First-principles data

ZnO in #160 by DFT (r2SCAN) (remark: signs depend on the cell's orientation) -> SHG coefficient d33 -23.8 pm/V, SHG coefficient d31 10.1 pm/V, SHG coefficient d22 -5.16 pm/V
Rb2Be2Si2O7 in #34 by DFT (r2SCAN) (remark: signs depend on the cell's orientation) -> SHG coefficient d32 0.13 pm/V, SHG coefficient d31 -0.09 pm/V, SHG coefficient d33 0.04 pm/V